DFT results

Crystal, Space group, Method, Minimum nearest-neighbour distance for Ru [Å]
monoclinic BaRuN₃, "C2/m, No. 12", DFT (r2SCAN), 1.848